Computed values

| crystal | space group | system | method | remark | result | lab value |
|---|---|---|---|---|---|---|
| Mg2In2Se5 | P-3m1 | antisite In on the Se sublattice, 2d site at (1/3, 2/3, 0.4) | DD-RSH-CAM | further charges may be stable | charge-state transition level (0/+1) referenced to the VBM 1.27 eV; charge-state transition level (0/+1) under the CBM 0.61 eV; charge-state transition level (-1/0) referenced to the VBM 1.34 eV; charge-state transition level (-1/0) under the CBM 0.53 eV | - |
| CaBi2O6 | P-31m | - | r²SCAN | - | formation energy -1.48 eV atom⁻¹ | - |
| CrFe2P3 | P21/c | double counting: fixed, bands: pbesol, kelvin: 600 | PBEsol+DMFT at 600 K with a fixed double counting | - | DMFT magnetic-ion character of the band-edge states (lesser of the two edge values, 0 if there is no gap or a broad band defines it) 0.00 % | - |
| luzonite-type In0.25Ga0.75P | - | antisite P on the Ga sublattice, defect formation energy minimized over growth conditions | r²SCAN with HSE06 band edges | - | E_form (EF at midgap) 1.96 eV | - |
| Pbam PbZrO3(100) on top of P-62m SrP(10-10) | - | - | r²SCAN+rVV10 | - | interfacial work of separation 1.29 J m-2; shortest nearest-neighbour distance across the interface 2.47 angstrom; interface dipole barrier -0.199 eV | - |
| Fe3Zn | Pm-3m | - | HSE06 | - | computed band gap 0.00 eV | - |
| Ba2FeSbO6 | Fm-3m | - | r²SCAN+U | - | main component Vzz of the EFG tensor at Sb 0.065 ×10²¹ V/m²; EFG asymmetry parameter η at the Sb site 0.00; abs(CQ) for Sb 0.857 MHz; highest pure quadrupole resonance frequency of antimony 0.257 MHz; main component Vzz of the EFG tensor at O 10.9 ×10²¹ V/m²; EFG asymmetry parameter η at the O site 0.00 | - |
| Cd4BeS5 | I-4 | - | r²SCAN with HSE06 band edges | - | Fermi-level limit for hole doping measured upward from the top of the valence band 0.02 eV; n-type doping limit (E_CBM − EF) -0.49 eV | - |
| F-43m GaAs(100) on top of F-43m CuBr(100), coincidence cell 2 | - | - | r²SCAN+rVV10 | - | smallest atom-to-atom distance between the two slabs 2.28 angstrom | - |
| La4MgIn12 | Im-3m | - | r²SCAN | - | unscreened Drude plasma energy 3.82 eV; lowest-energy plasmon 11.64 eV; localized surface plasmon resonance quality factor −ε1/ε2 at 633 nm 0.70; total solar absorptance of an opaque surface 30 %; T_vis of a 10 nm film 24 %; average interband contribution to Im(ε) in the 800–2500 nm range 56 | - |
| YZr5N6 | C2/m | - | r²SCAN | - | first-neighbor distance r(Zr–N) 2.27 angstrom; first-neighbor distance r(Y–N) 2.36 angstrom | - |
| Ba3BiSn2O9 | P-3m1 | - | r²SCAN | - | ε2^inter(3 eV) 2.6; ε2^inter(5 eV) 1.3 | - |
| Rb2Au2PaTe4 | C2/m | - | r²SCAN+rVV10 shifted to the HSE06 gap | - | computed excess of the optical onset over the energy gap 0.26 eV; photon energy hν at the 10 per micron onset of direct absorption 2.53 eV; absorption coefficient at 589 nm from direct transitions 3.3 per μm; ideal solar cell efficiency η (thickness L = 0.5 μm, direct absorption) 23.6 % | - |
| Fe2Co | P-3m1 | - | r²SCAN with spin–orbit coupling | - | MAE per unit volume 0.12 MJ/m³; magnetic anisotropy ΔE 0.0089 meV per magnetic atom; magnetocrystalline anisotropy field μ₀H_A 0.13 T; magnetic hardness parameter √(K/(μ₀M_s²)) 0.16; BH_max limit 236 kJ/m³; spin part of the magnetisation 2.45 T | Fe2Co (phase not stated): saturation magnetisation 2.43 T (298 K, saturation induction, approximate composition) |
| Cs2Li3GaO4 | Ibam | - | r²SCAN | - | formation energy relative to the convex hull 0.0 meV/atom; cohesive energy (E_coh) 3.95 eV atom⁻¹; density ρ 4.70 g/cm^3 | - |
| Cu3Al2 | R-3m | - | r²SCAN | - | bulk modulus K 142 GPa | - |